Task: estimate the r2SCAN+rVV10 result for ThTe5 [P4/mcc].
Answer: total magnetic moment per formula unit 0.00 μB

Q: What does r2SCAN give for O6 Ru1 Sr2 Zn1 [C2/m]?
A: The magnetic moment is 2.0 μB per formula unit.

Task: estimate the r2SCAN+rVV10 result for F1 O3 Sr1 V1 [Pnma].
Answer: magnetic moment 0.00 μB/formula unit

Q: What does mTASK give for Ac2 Al1 Cr1 O6 [P4/mmm] (remark: not the ground state)?
A: The magnetic moment per formula unit is 3.0 μB.

Task: estimate the r2SCAN result for UAl2 [Fd-3m].
Answer: total magnetic moment 0.00 μB/formula unit

Task: estimate the HSE06 result for Ba2 Ga1 Lu1 O5 [Cmcm].
Answer: total spin moment 0.00 μB per formula unit

Task: estimate the PBE result for FeCoNi [Pmm2] (remark: another spin order may be lower).
Answer: net magnetic moment 4.82 μB per formula unit

Task: estimate the r2SCAN result for Ba5HgSb3 [P63/mcm].
Answer: net magnetic moment 0.00 μB/formula unit

Q: What does r2SCANh give for hexagonal Ga₂S₃?
A: The magnetic moment per formula unit is 0.00 μB.

Task: estimate the HSE06 result for BIBO (BiB₃O₆).
Answer: net magnetic moment 0.00 μB/formula unit

Task: estimate the PBE result for Re1 Se4 Sn1 [P3m1] (remark: another spin order may be lower).
Answer: total magnetic moment 0.9 μB per formula unit

Task: estimate the r2SCAN result for Ba1 Tl1 [Pm-3m].
Answer: magnetic moment 0.00 μB per formula unit

Task: estimate the HSE06+D3 result for Ga1 S1 [P2/m].
Answer: net magnetic moment 0.00 μB/formula unit

Task: estimate the r2SCAN result for SrIrO4 [C2/c].
Answer: total magnetic moment 0.00 μB/formula unit

Q: What does LDA (VWN) give for Br1 Nd1 S1 [P4/nmm] (remark: another spin order may be lower)?
A: The net magnetic moment is 3.0 μB per formula unit.

Q: What does r2SCAN give for Ge4 Os1 P4 [P1]?
A: The total magnetic moment per formula unit is 0.00 μB.

Task: estimate the mBEEF result for Zr2Fe7 [C2/m].
Answer: magnetic moment per formula unit 14.95 μB

Task: estimate the r2SCAN+rVV10 result for B2 O3 [P2₁2₁2₁].
Answer: total magnetic moment 0.00 μB per formula unit

Task: estimate the LAK result for Fe3AlB [Pm-3m] (remark: another spin order may be lower).
Answer: net moment 7.02 μB/formula unit

Task: estimate the rMS-RPBEl result for Ga1 Ru6 Sn4 Zn1 [P6/mmm] (remark: another spin order may be lower).
Answer: total spin moment 4.61 μB per formula unit

Q: What does PBEsol give for Co5 Cu1 Ti2 [I4/mmm] (remark: another spin order may be lower)?
A: The total spin moment per formula unit is 3.14 μB.

Task: estimate the r2SCAN+rVV10 result for Ag1 Bi2 Cu1 K4 [C2/m].
Answer: net magnetic moment 0.00 μB/formula unit

Task: estimate the r2SCAN0 result for rock-salt CaO [Fm-3m].
Answer: net magnetic moment 0.00 μB per formula unit

Task: estimate the r2SCAN+rVV10 result for Cd5 S4 Se1 [Cmc2₁].
Answer: magnetic moment 0.00 μB per formula unit

Q: What does r2SCAN+rVV10 give for Cs2Rb3NaSe3 [Amm2]?
A: The total magnetic moment is 0.00 μB/formula unit.

Q: What does r2SCAN+rVV10 give for Co6 Sc4 Ti1 V1 [C2/m] (remark: doubtful; another spin order may be lower)?
A: The net moment is 3.38 μB/formula unit.

Q: What does r2SCAN give for Li4 Mn1 N2 Ni1 [Pmma]?
A: The magnetic moment is 0.00 μB/formula unit.

Q: What does r2SCAN+rVV10 give for Ce2 Cs3 Sc1 Te6 [C2/m]?
A: The total spin moment is 0.00 μB per formula unit.

Task: estimate the r2SCAN result for Hf4 Pt1 Si5 [P4/m].
Answer: total magnetic moment 0.00 μB/formula unit

Task: estimate the r2SCAN result for YFe3Ge2 [P6/mmm].
Answer: total magnetic moment per formula unit 0.00 μB

Q: What does optB88-vdW give for Au1 Co3 [Pm-3m] (remark: another spin order may be lower)?
A: The total magnetic moment is 4.92 μB per formula unit.

Q: What does r2SCAN give for Ba1 Cu2 La2 N3 [I4/mmm]?
A: The total magnetic moment is 0.00 μB per formula unit.